Simulation summary

| crystal | space group | functional | result |
|---|---|---|---|
| MgFeTi(PO4)3 | R3c | r2SCAN+U | field gradient Vzz (Ti) 0.30 ×10²¹ V/m²; field gradient's asymmetry (Ti) 0.00; quadrupole coupling size (Ti) 1.80 MHz; highest NQR line (Ti) 0.385 MHz; field gradient Vzz (P) 2.06 ×10²¹ V/m²; field gradient's asymmetry (P) 0.54 |
| Tl4Ru2OCl10 | I4/mmm | r2SCAN+rVV10 | field gradient Vzz (Ru) 9.32 ×10²¹ V/m²; field gradient's asymmetry (Ru) 0.00; quadrupole coupling size (Ru) 104 MHz; highest NQR line (Ru) 31.1 MHz; field gradient Vzz (O) 2.62 ×10²¹ V/m²; field gradient's asymmetry (O) 0.02 |
| BaSn2Te4 | I422 | r2SCAN+rVV10 | field gradient Vzz (Ba) 1.70 ×10²¹ V/m²; field gradient's asymmetry (Ba) 0.00; quadrupole coupling size (Ba) 9.69 MHz; highest NQR line (Ba) 4.85 MHz; field gradient Vzz (Sn) -3.10 ×10²¹ V/m²; field gradient's asymmetry (Sn) 0.33 |
| Mg8Pt2Ga | C2/m | DFT-r2SCAN | field gradient Vzz (Ga) 4.07 ×10²¹ V/m²; field gradient's asymmetry (Ga) 0.94; quadrupole coupling size (Ga) 16.8 MHz; highest NQR line (Ga) 9.56 MHz |
| Sr3Ag2Fe2O5S2 | I4/mmm | DFT-r2SCAN | field gradient Vzz (Ag) -2.08 ×10²¹ V/m²; field gradient's asymmetry (Ag) 0.00; field gradient Vzz (Fe) 4.91 ×10²¹ V/m²; field gradient's asymmetry (Fe) 0.00; field gradient Vzz (S) 6.75 ×10²¹ V/m²; field gradient's asymmetry (S) 0.00 |
| NiGa2VO6 | C2/c | r2SCAN+U | field gradient Vzz (Ni) -1.11 ×10²¹ V/m²; field gradient's asymmetry (Ni) 0.63; quadrupole coupling size (Ni) 4.35 MHz; highest NQR line (Ni) 2.32 MHz; field gradient Vzz (Ga) -2.80 ×10²¹ V/m²; field gradient's asymmetry (Ga) 0.65 |
| Zr2Zn16Al | R3m | DFT-r2SCAN | field gradient Vzz (Al) -2.09 ×10²¹ V/m²; field gradient's asymmetry (Al) 0.00; quadrupole coupling size (Al) 7.41 MHz; highest NQR line (Al) 2.22 MHz |
| BaSrZnS3 | Pnma | r2SCAN+rVV10 | field gradient Vzz (Ba) -7.81 ×10²¹ V/m²; field gradient's asymmetry (Ba) 0.90; quadrupole coupling size (Ba) 44.5 MHz; highest NQR line (Ba) 25.1 MHz; field gradient Vzz (Sr) -2.22 ×10²¹ V/m²; field gradient's asymmetry (Sr) 0.64 |